According to r²SCAN, Zr3TaGa2 (space group Fmm2) (remark: metallic, and in good metals electrons carry most of the heat) has an electronic thermal conductivity κ_e at room temperature estimated using the Wiedemann-Franz law of 18 W m-1 K-1, a ratio of bulk modulus to shear modulus of 1.64, a longitudinal wave velocity of 5.30 km s⁻¹, a transverse speed of sound of 3.07 km s⁻¹, an average sound velocity of 3.41 km s⁻¹, a θ_D of 379 K and a κ_L,min of 0.89 W m-1 K-1.
According to BEEF-vdW, Cl2HTl (space group P2_1/m) (remark: doubtful: it relaxed to a cell whose proportions differ from the given one's by over 8%; without LO-TO splitting) has an ω_max(Γ) of 2620 cm^-1.
At the RPBE level, the (211) surface plane of CoNb4Si (space group P4/mcc) shows an E_ads(C) from RPBE of 0.71 eV.
According to r2SCAN-L, AlHf2Ni4Zn (space group P-3m1) has a calculated energy band gap of 0.00 eV.
At the r²SCAN level, FeLaNi4 (space group P-6m2) shows a magnetization M of 0.71 μ_B/atom.
According to r2SCAN+rVV10 with HSE06 band edges, V_Se in Er2MgSe4 spinel (under the most favorable growth conditions for the defect) (remark: further charges may be stable) has a defect formation energy with E_F halfway between the VBM and CBM of 0.78 eV.
At the r²SCAN level, Na2O6OsTl3 (space group C2/m) shows a ΔE_f of -1.18 eV/atom.
At the HSE06 level, Ge3Pb2 (space group R3m) (keeping the Sn2Ge3 lattice) shows a calculated energy band gap of 0.00 eV.
According to MACE-MPA-0 (machine-learned potential), Ge2Ni6Si (space group P-6) has a lowest zone-centre optic mode frequency (negative when imaginary) of 75.96 cm^-1.
According to r²SCAN, InO8TlW2 (space group C2/c) has an average volume per atom of 12.9 Å3/atom.
At the r2SCAN+rVV10 with HSE06 band edges level, a CdCl2/PtSSe heterobilayer shows a conduction band offset ΔE_c (positive if lower in PtSSe) of 0.347 eV.
According to MN12-SX, AlC2Zr5 (space group P-6m2) has a calculated energy band gap of 0.00 eV.
According to r²SCAN, Al2NiPt6 (space group Fmmm) has a Ni 3d contribution to N(E_F) in states per eV per Ni atom of 1.23, a Pt 5d contribution to N(E_F) in states per eV per Pt atom of 0.46 and an Al 3p contribution to N(E_F) in states per eV per Al atom of 0.13.
At the HISS level, Cu2GeLaSi (space group I4mm) (remark: without LO-TO splitting) shows an ω_max(Γ) of 327 cm^-1.
At the r2SCAN+rVV10 level, PbCl3 (space group Pmmn) shows a hyperbolic bandwidth of 2.67 eV and an average interband dielectric loss factor ε″ over the 800–2500 nm band of 0.02.
According to r²SCAN, lead(IV) oxide (space group Pnma) (temp. 600 K) has an ω at 50% κ_ph accumulation (100 nm grains) of 68 cm^-1 and an ω at 90% κ_ph accumulation (100 nm grains) of 342 cm^-1.
At the EV93 level, K2SrSnTe4 (space group I-42m) (+1.5% uniaxial strain along [100], other dimensions held) shows a calculated minimum vertical band gap of 1.366 eV.
At the r2SCAN with HSE06 band edges level, V_Hf in HfO8Ti3 (space group P-1) (under the most favorable growth conditions for the defect) shows a defect formation energy with E_F halfway between the VBM and CBM of 4.35 eV.
According to HSE06, AlClO4Y2 (space group Pbcm) has a calculated energy band gap of 6.12 eV.
At the r²SCAN level, F6RhY (space group R-3) shows an effective mass of electrons of 2.30 m_e.
At the r2SCAN+rVV10 level, La6BiP2S3 (space group C2/m) shows a CIELAB lightness L* of 57, a CIELAB a* of -5, a CIELAB b* (+ yellow, − blue) of -4 and a C* (CIELAB color) of 6.
According to r²SCAN, B2BiFeO6 (space group R-3) (remark: not the ground state) has a lowest zone-centre optic mode frequency (negative when imaginary) of 114.5 cm^-1.
At the r²SCAN level, the (001) surface plane of BaS6Y4 (space group Cmcm) (outermost layer a half layer of BaS, subsurface S) shows a surface energy per unit area of 0.69 J/m2.
At the r2SCAN-L level, Ag3AlCo4 (space group Cm) (treated as non-magnetic) shows a density of states N(E) averaged over approximately E_F ± 0.2 eV of 1.345 states/eV per atom.
At the PBEsol level, AsK2Li4Sb (space group Pmm2) shows a median photon energy hν for optical transitions of 3.410 eV.
At the r2SCAN+rVV10 level, an Al (111) (Fm-3m)/Na2Te (111) (Fm-3m) stack (remark: this method failed a lab check: work of separation) shows a work of separation of 0.365 J/m2.
At the r²SCAN level, B2Ir2Pt (space group I4/mmm) shows a shear elastic modulus of 123 GPa, a modulus of elasticity of 320 GPa, a Poisson coefficient of 0.30, a ρ of 17.2 g/cm^3, a K of 271 GPa and an elastic anisotropy (universal index) of 0.24.
At the r2SCAN+rVV10 level, hexagonal molybdenum(IV) telluride (temp. 300 K) shows a median mean free path of heat carriers of 100 nm, a v_median of heat-carrying phonons of 2.2 km s⁻¹ and a median relaxation time τ of the heat carriers of 35 ps.
At the r2SCAN+rVV10 level, AgMn2GeTe4 (space group I-42m) (at 300 K) shows a median mean free path of heat carriers of 26 nm, a v_median of heat-carrying phonons of 1.3 km s⁻¹ and a median relaxation time τ of the heat carriers of 18 ps.
At the r2SCAN+rVV10 level, C32H28Ag2F2N2O4 (space group P-1) shows an average volume per atom of 9.5 Å3/atom.
According to r2SCAN+rVV10, Br3GaGe (space group Cmcm) has a nearest-neighbour Ge–Br distance of 2.78 angstrom and a nearest-neighbour Ga–Br distance of 3.04 angstrom.
According to r²SCAN, Ta2VNi6Ga3 (space group P63/mmc) has a largest local moment of 1.18 μB, a saturation magnetisation μ_0M_s of 0.00 T, an abs((N_↑ − N_↓)/(N_↑ + N_↓)) at E_F of 0.00 % and a min(E_non-FM) − E_FM of -13 meV per magnetic atom.